Within GGA-PBEsol, Pd2PtF9 in P321 is found to have a cell volume V (12 atoms) of 195.3 Å³.